With r2SCAN, we obtain for Ag₄CdGe₂S₇ (space group Cc) a mean on-site interatomic force constant (IFC) for Ag of 44 N/m, a mean on-site interatomic force constant (IFC) for Cd of 87 N/m, a mean on-site interatomic force constant (IFC) for Ge of 239 N/m and a mean on-site interatomic force constant (IFC) for S of 135 N/m. With r2SCAN, we obtain for D024 TiPt₃ (space group P6₃/mmc) a mean on-site interatomic force constant (IFC) for Ti of 112 N/m and a mean on-site interatomic force constant (IFC) for Pt of 181 N/m. Calculations on RbBF₄ (space group Pnma) with r2SCAN yield a mean on-site interatomic force constant (IFC) for Rb of 38 N/m, a mean on-site interatomic force constant (IFC) for B of 600 N/m and a mean on-site interatomic force constant (IFC) for F of 217 N/m. With r2SCAN, we obtain for MoAl₄ (space group Cm) a mean on-site interatomic force constant (IFC) for Mo of 261 N/m and a mean on-site interatomic force constant (IFC) for Al of 123 N/m. Calculations on MnCo₃Al₂ (space group P4/mmm) with r2SCAN yield a mean on-site interatomic force constant (IFC) for Mn of 201 N/m, a mean on-site interatomic force constant (IFC) for Co of 183 N/m and a mean on-site interatomic force constant (IFC) for Al of 175 N/m. Calculations on ordered Ge₀.₅Si₀.₅ (space group P-6m2) with r2SCAN yield a mean on-site interatomic force constant (IFC) for Ge of 198 N/m and a mean on-site interatomic force constant (IFC) for Si of 209 N/m. With r2SCAN, we obtain for ZnInF₅ (space group C2/c) a mean on-site interatomic force constant (IFC) for Zn of 190 N/m, a mean on-site interatomic force constant (IFC) for In of 310 N/m and a mean on-site interatomic force constant (IFC) for F of 119 N/m. Calculations on spinel CdRh₂O₄ with r2SCAN yield a mean on-site interatomic force constant (IFC) for Cd of 143 N/m, a mean on-site interatomic force constant (IFC) for Rh of 499 N/m and a mean on-site interatomic force constant (IFC) for O of 240 N/m. With r2SCAN, we obtain for Mn₅B₃ (space group I4/mcm) a mean on-site interatomic force constant (IFC) for Mn of 246 N/m and a mean on-site interatomic force constant (IFC) for B of 198 N/m. With r2SCAN+U, we obtain for ludwigite-type Ni₅SnO₄(BO₃)₂ (space group Pnma) a mean on-site interatomic force constant (IFC) for Ni of 208 N/m, a mean on-site interatomic force constant (IFC) for Sn of 447 N/m, a mean on-site interatomic force constant (IFC) for B of 597 N/m and a mean on-site interatomic force constant (IFC) for O of 287 N/m. With r2SCAN, we obtain for Mg₃N₂ (space group R-3c) a mean on-site interatomic force constant (IFC) for Mg of 169 N/m and a mean on-site interatomic force constant (IFC) for N of 199 N/m. With r2SCAN, we obtain for Cs₂TiOF₄ (space group Cmcm) a mean on-site interatomic force constant (IFC) for Cs of 35 N/m, a mean on-site interatomic force constant (IFC) for Ti of 582 N/m, a mean on-site interatomic force constant (IFC) for O of 244 N/m and a mean on-site interatomic force constant (IFC) for F of 103 N/m. With r2SCAN+rVV10, we obtain for ordered Mg₀.₅Cd₀.₅Se (space group P-4m2) a mean on-site interatomic force constant (IFC) for Mg of 98 N/m, a mean on-site interatomic force constant (IFC) for Cd of 91 N/m and a mean on-site interatomic force constant (IFC) for Se of 116 N/m. Calculations on MnHC₂O₃ (space group P2₁/c) with r2SCAN yield a mean on-site interatomic force constant (IFC) for Mn of 138 N/m, a mean on-site interatomic force constant (IFC) for H of 267 N/m, a mean on-site interatomic force constant (IFC) for C of 769 N/m and a mean on-site interatomic force constant (IFC) for O of 380 N/m. With r2SCAN, we obtain for Ag₃Mg₂PtO₆ (space group C2/m) a mean on-site interatomic force constant (IFC) for Ag of 159 N/m, a mean on-site interatomic force constant (IFC) for Mg of 171 N/m, a mean on-site interatomic force constant (IFC) for Pt of 692 N/m and a mean on-site interatomic force constant (IFC) for O of 226 N/m. Calculations on CoPdTeO6 (space group P-31c) with r2SCAN+U yield a mean on-site interatomic force constant (IFC) for Co of 119 N/m, a mean on-site interatomic force constant (IFC) for Pd of 660 N/m, a mean on-site interatomic force constant (IFC) for Te of 672 N/m and a mean on-site interatomic force constant (IFC) for O of 244 N/m.